## beta-Ga$_2$O$_3$ (C2/m, #12), Fe incorporated on the Ga sublattice
r²SCAN, against HSE06's band edges results
position of the defect's donor level below E$_{CBM}$: 2.82 eV
acceptor charge transition level referenced to the VBM: 3.99 eV
deepest defect energy level (above the VBM or below the CBM, whichever is closer): 1.36 eV
defect emission peak energy: 2.75 eV
classical barrier for nonradiative carrier capture: 3.04 eV